Calculated properties

| formula | symmetry | theory | result |
|---|---|---|---|
| Ac2Zr2O7 | Fd-3m | DFT-r2SCAN | V_zz(Ac) -36.8 ×10²¹ V/m²; EFG asymmetry parameter η at the Ac site 0.00; V_zz(Zr) 8.32 ×10²¹ V/m²; EFG asymmetry parameter η at the Zr site 0.00; magnitude of e²qQ/h at the Zr site 35.4 MHz; max. NQR freq. (Zr) 10.6 MHz |
| Rb3KCu2Sb2 | Pm, #6 | r2SCAN+rVV10 | V_zz(K) 0.38 ×10²¹ V/m²; EFG asymmetry parameter η at the K site 0.29; magnitude of e²qQ/h at the K site 0.553 MHz; max. NQR freq. (K) 0.281 MHz; V_zz(Cu) -8.37 ×10²¹ V/m²; EFG asymmetry parameter η at the Cu site 0.10 |
| BaAgTeF | P4/nmm, #129 | r2SCAN+rVV10 | V_zz(Te) 6.62 ×10²¹ V/m²; EFG asymmetry parameter η at the Te site 0.00; V_zz(F) -0.37 ×10²¹ V/m²; EFG asymmetry parameter η at the F site 0.00 |
| ZrCu2Zn9 | P6/mmm, #191 | DFT-r2SCAN | V_zz(Zr) -2.97 ×10²¹ V/m²; EFG asymmetry parameter η at the Zr site 0.00; magnitude of e²qQ/h at the Zr site 12.6 MHz; max. NQR freq. (Zr) 3.79 MHz; V_zz(Cu) 1.31 ×10²¹ V/m²; EFG asymmetry parameter η at the Cu site 0.00 |
| TlPd2Se3 | P-3m1, #164 | DFT-r2SCAN | V_zz(Tl) -15.6 ×10²¹ V/m²; EFG asymmetry parameter η at the Tl site 0.00; V_zz(Se) -7.55 ×10²¹ V/m²; EFG asymmetry parameter η at the Se site 0.25 |
| Tl2CdUS4 | P2/m, #10 | r2SCAN+rVV10 | V_zz(Cd) 3.02 ×10²¹ V/m²; EFG asymmetry parameter η at the Cd site 0.63 |
| La3RhZn | C2/m, #12 | DFT-r2SCAN | V_zz(Rh) -14.3 ×10²¹ V/m²; EFG asymmetry parameter η at the Rh site 0.00; V_zz(Zn) 1.86 ×10²¹ V/m²; EFG asymmetry parameter η at the Zn site 0.10; magnitude of e²qQ/h at the Zn site 5.48 MHz; max. NQR freq. (Zn) 1.64 MHz |
| Nb3WSe2S6 | Imm2, #44 | r2SCAN+rVV10 | V_zz(W) -16.3 ×10²¹ V/m²; EFG asymmetry parameter η at the W site 0.22; V_zz(Se) -4.45 ×10²¹ V/m²; EFG asymmetry parameter η at the Se site 0.55 |
| TlMnFeCl6 | P312, #149 | r2SCAN+U+rVV10 | V_zz(Cl) 8.61 ×10²¹ V/m²; EFG asymmetry parameter η at the Cl site 0.99; magnitude of e²qQ/h at the Cl site 17.0 MHz; max. NQR freq. (Cl) 9.80 MHz |
| germanium disulfide (GeS2) | P42/nmc, #137 | r2SCAN+rVV10 | V_zz(Ge) 0.59 ×10²¹ V/m²; EFG asymmetry parameter η at the Ge site 0.00; magnitude of e²qQ/h at the Ge site 2.78 MHz; max. NQR freq. (Ge) 0.464 MHz; V_zz(S) -20.3 ×10²¹ V/m²; EFG asymmetry parameter η at the S site 0.48 |
| anti-ThCr2Si2-type Ce2BiO2 | - | DFT-r2SCAN | V_zz(Bi) -48.1 ×10²¹ V/m²; EFG asymmetry parameter η at the Bi site 0.05; magnitude of e²qQ/h at the Bi site 490 MHz; max. NQR freq. (Bi) 81.7 MHz; V_zz(O) 0.39 ×10²¹ V/m²; EFG asymmetry parameter η at the O site 0.10 |
| CaZnSi | Pnma, #62 | DFT-r2SCAN | V_zz(Ca) 0.72 ×10²¹ V/m²; EFG asymmetry parameter η at the Ca site 0.45; magnitude of e²qQ/h at the Ca site 0.706 MHz; max. NQR freq. (Ca) 0.148 MHz; V_zz(Zn) 4.70 ×10²¹ V/m²; EFG asymmetry parameter η at the Zn site 0.00 |
| Zr5Ti | Amm2, #38 | DFT-r2SCAN | V_zz(Ti) 1.60 ×10²¹ V/m²; EFG asymmetry parameter η at the Ti site 0.08; magnitude of e²qQ/h at the Ti site 9.56 MHz; max. NQR freq. (Ti) 2.05 MHz |
| La4IrAg2 | C2/m, #12 | DFT-r2SCAN | V_zz(Ag) 7.11 ×10²¹ V/m²; EFG asymmetry parameter η at the Ag site 0.19 |
| Tl2AgHgCl6 | C2/m, #12 | r2SCAN+rVV10 | V_zz(Tl) -3.06 ×10²¹ V/m²; EFG asymmetry parameter η at the Tl site 0.12 |
| LaMg4Cu | Pmma, #51 | DFT-r2SCAN | V_zz(La) 4.71 ×10²¹ V/m²; EFG asymmetry parameter η at the La site 0.88; magnitude of e²qQ/h at the La site 23.5 MHz; max. NQR freq. (La) 4.61 MHz; V_zz(Cu) 1.68 ×10²¹ V/m²; EFG asymmetry parameter η at the Cu site 0.22 |
| CsNaNpBr6 | P-31c, #163 | r2SCAN+U | V_zz(Cs) -3.60 ×10²¹ V/m²; EFG asymmetry parameter η at the Cs site 0.00; magnitude of e²qQ/h at the Cs site 0.299 MHz; max. NQR freq. (Cs) 0.064 MHz; V_zz(Na) 0.104 ×10²¹ V/m²; EFG asymmetry parameter η at the Na site 0.00 |
| terlinguaite (Hg2OCl) | - | DFT-r2SCAN | V_zz(O) 7.15 ×10²¹ V/m²; EFG asymmetry parameter η at the O site 0.87; magnitude of e²qQ/h at the O site 4.43 MHz; max. NQR freq. (O) 1.20 MHz; V_zz(Cl) 8.17 ×10²¹ V/m²; EFG asymmetry parameter η at the Cl site 0.79 |
| GaC4N2H4I3 | P-1, #2 | r2SCAN+rVV10 | V_zz(Ga) 2.79 ×10²¹ V/m²; EFG asymmetry parameter η at the Ga site 0.11; magnitude of e²qQ/h at the Ga site 11.5 MHz; max. NQR freq. (Ga) 5.77 MHz |
| La6In5Ge | Cmmm | DFT-r2SCAN | V_zz(Ge) -6.89 ×10²¹ V/m²; EFG asymmetry parameter η at the Ge site 0.06; magnitude of e²qQ/h at the Ge site 32.6 MHz; max. NQR freq. (Ge) 5.44 MHz |
| LaHfTaIr2 | I-4m2, #119 | DFT-r2SCAN | V_zz(Ta) 18.0 ×10²¹ V/m²; EFG asymmetry parameter η at the Ta site 0.00; magnitude of e²qQ/h at the Ta site 1381 MHz; max. NQR freq. (Ta) 296 MHz |
| TlSr2ScBr8 | P2/m | r2SCAN+rVV10 | V_zz(Tl) 10.9 ×10²¹ V/m²; EFG asymmetry parameter η at the Tl site 0.95; V_zz(Sr) 2.22 ×10²¹ V/m²; EFG asymmetry parameter η at the Sr site 0.89; magnitude of e²qQ/h at the Sr site 16.4 MHz; max. NQR freq. (Sr) 2.54 MHz |
| Zr2W2C3 | C2/m, #12 | DFT-r2SCAN | V_zz(Zr) 2.90 ×10²¹ V/m²; EFG asymmetry parameter η at the Zr site 0.78; magnitude of e²qQ/h at the Zr site 12.4 MHz; max. NQR freq. (Zr) 3.39 MHz; V_zz(W) -35.7 ×10²¹ V/m²; EFG asymmetry parameter η at the W site 0.12 |
| ZrTiB4 | Immm, #71 | DFT-r2SCAN | V_zz(Zr) 3.50 ×10²¹ V/m²; EFG asymmetry parameter η at the Zr site 0.33; magnitude of e²qQ/h at the Zr site 14.9 MHz; max. NQR freq. (Zr) 4.38 MHz; V_zz(Ti) 2.63 ×10²¹ V/m²; EFG asymmetry parameter η at the Ti site 0.02 |
| Y3IrAl3Sn2 | P-62m, #189 | DFT-r2SCAN | V_zz(Sn) -16.0 ×10²¹ V/m²; EFG asymmetry parameter η at the Sn site 0.00 |
| orthorhombic Cu8SiSe6 | - | DFT-r2SCAN | V_zz(Si) 0.84 ×10²¹ V/m²; EFG asymmetry parameter η at the Si site 0.47 |
| Y3Mg3RhCuAu | P-6, #174 | DFT-r2SCAN | V_zz(Y) 3.87 ×10²¹ V/m²; EFG asymmetry parameter η at the Y site 0.62; V_zz(Mg) -0.35 ×10²¹ V/m²; EFG asymmetry parameter η at the Mg site 0.14; magnitude of e²qQ/h at the Mg site 1.68 MHz; max. NQR freq. (Mg) 0.501 MHz |
| InSn2Bi | Pmmn, #59 | r2SCAN+rVV10 | V_zz(In) -4.04 ×10²¹ V/m²; EFG asymmetry parameter η at the In site 0.22; magnitude of e²qQ/h at the In site 75.5 MHz; max. NQR freq. (In) 12.5 MHz; V_zz(Bi) -36.3 ×10²¹ V/m²; EFG asymmetry parameter η at the Bi site 0.47 |
| BaDyFe4O7 | P21 | r2SCAN+U | V_zz(Ba) -8.27 ×10²¹ V/m²; EFG asymmetry parameter η at the Ba site 0.35; magnitude of e²qQ/h at the Ba site 47.2 MHz; max. NQR freq. (Ba) 24.1 MHz |
| Cr6GaAl | Pm-3 | DFT-r2SCAN | V_zz(Cr) -0.69 ×10²¹ V/m²; EFG asymmetry parameter η at the Cr site 0.77; magnitude of e²qQ/h at the Cr site 2.49 MHz; max. NQR freq. (Cr) 1.36 MHz; V_zz(Ga) 2.69 ×10²¹ V/m²; EFG asymmetry parameter η at the Ga site 0.00 |
| Sc2CuGa2 | C2/m, #12 | DFT-r2SCAN | V_zz(Cu) 3.21 ×10²¹ V/m²; EFG asymmetry parameter η at the Cu site 0.09; magnitude of e²qQ/h at the Cu site 17.1 MHz; max. NQR freq. (Cu) 8.55 MHz |
| Ba8NiAu3 | C222, #21 | DFT-r2SCAN | V_zz(Ni) -0.63 ×10²¹ V/m²; EFG asymmetry parameter η at the Ni site 0.04; magnitude of e²qQ/h at the Ni site 2.49 MHz; max. NQR freq. (Ni) 1.24 MHz |